DFT results

Calculations on Sc<sub>4</sub>CoIn<sub>3</sub> (P4/mmm) with r2SCAN meta-GGA yield a real part of the dielectric function at 633 nm of 4.8 and an absorptive part ε<sub>2</sub> of the complex permittivity for 633 nm light of 17.
Calculations on BaPd<sub>2</sub>Al<sub>2</sub> (I4/mmm) with r2SCAN meta-GGA yield a real part of the dielectric function at 633 nm of -14 and an absorptive part ε<sub>2</sub> of the complex permittivity for 633 nm light of 11.
With r2SCAN meta-GGA, we obtain for InGa2Sn2 (I4/mmm) a real part of the dielectric function at 633 nm of -15 and an absorptive part ε<sub>2</sub> of the complex permittivity for 633 nm light of 46.
Calculations on HoAl<sub>2</sub> (Fd-3m) with r2SCAN meta-GGA yield a real part of the dielectric function at 633 nm of 4.1 and an absorptive part ε<sub>2</sub> of the complex permittivity for 633 nm light of 38.
Calculations on TiV<sub>2</sub>W (F-43m) with r2SCAN meta-GGA yield a real part of the dielectric function at 633 nm of 1.6 and an absorptive part ε<sub>2</sub> of the complex permittivity for 633 nm light of 23.
Calculations on Sr<sub>4</sub>ZnGa (P4/mmm) with r2SCAN+rVV10 yield a real part of the dielectric function at 633 nm of -8.8 and an absorptive part ε<sub>2</sub> of the complex permittivity for 633 nm light of 8.8.
With r2SCAN meta-GGA, we obtain for YSc3P4 (Cmmm) a real part of the dielectric function at 633 nm of 8.1 and an absorptive part ε<sub>2</sub> of the complex permittivity for 633 nm light of 13.
Calculations on Mg<sub>2</sub>ZnAl<sub>2</sub> (C2/c) with r2SCAN meta-GGA yield a real part of the dielectric function at 633 nm of -25 and an absorptive part ε<sub>2</sub> of the complex permittivity for 633 nm light of 31.
Calculations on CaPd<sub>3</sub>S<sub>4</sub> (Pm-3n) with r2SCAN meta-GGA yield a real part of the dielectric function at 633 nm of 9.1 and an absorptive part ε<sub>2</sub> of the complex permittivity for 633 nm light of 17.
Calculations on HfPd<sub>7</sub>Sb<sub>2</sub> (I4/mmm) with r2SCAN meta-GGA yield a real part of the dielectric function at 633 nm of 0.43 and an absorptive part ε<sub>2</sub> of the complex permittivity for 633 nm light of 32.
Calculations on CaAuInGa (C2/m) with r2SCAN meta-GGA yield a real part of the dielectric function at 633 nm of -3.1 and an absorptive part ε<sub>2</sub> of the complex permittivity for 633 nm light of 21.
With r2SCAN meta-GGA, we obtain for Tm4Ni13C4 (Cmmm) a real part of the dielectric function at 633 nm of -0.81 and an absorptive part ε<sub>2</sub> of the complex permittivity for 633 nm light of 19.
With r2SCAN meta-GGA, we obtain for Ag<sub>2</sub>ScSn<sub>3</sub>Se<sub>6</sub> (C2/m) a real part of the dielectric function at 633 nm of 17 and an absorptive part ε<sub>2</sub> of the complex permittivity for 633 nm light of 9.4.
Calculations on Pt3InSb2 (Cmcm) with r2SCAN meta-GGA yield a real part of the dielectric function at 633 nm of -9.6 and an absorptive part ε<sub>2</sub> of the complex permittivity for 633 nm light of 16.
Calculations on WRh<sub>5</sub>Ir<sub>4</sub> (P1) with r2SCAN meta-GGA yield a real part of the dielectric function at 633 nm of -24 and an absorptive part ε<sub>2</sub> of the complex permittivity for 633 nm light of 41.
Calculations on Rh<sub>2</sub>PtZn (I-4m2) with r2SCAN meta-GGA yield a real part of the dielectric function at 633 nm of -4.5 and an absorptive part ε<sub>2</sub> of the complex permittivity for 633 nm light of 36.
Calculations on MnFeCoAl (F-43m) with r2SCAN meta-GGA yield a real part of the dielectric function at 633 nm of 5.2 and an absorptive part ε<sub>2</sub> of the complex permittivity for 633 nm light of 27.
With r2SCAN meta-GGA, we obtain for Hf<sub>2</sub>NiPt (Amm2) a real part of the dielectric function at 633 nm of -2.2 and an absorptive part ε<sub>2</sub> of the complex permittivity for 633 nm light of 17.
Calculations on VIr<sub>2</sub>Al<sub>8</sub> (Immm) with r2SCAN meta-GGA yield a real part of the dielectric function at 633 nm of 9.5 and an absorptive part ε<sub>2</sub> of the complex permittivity for 633 nm light of 17.
With r2SCAN meta-GGA, we obtain for Pt<sub>3</sub>Cu<sub>3</sub>Zn<sub>2</sub> (Pmmm) a real part of the dielectric function at 633 nm of -7.5 and an absorptive part ε<sub>2</sub> of the complex permittivity for 633 nm light of 18.
With r2SCAN meta-GGA, we obtain for LiIrSn<sub>4</sub> (I4/mcm) a real part of the dielectric function at 633 nm of 2.3 and an absorptive part ε<sub>2</sub> of the complex permittivity for 633 nm light of 29.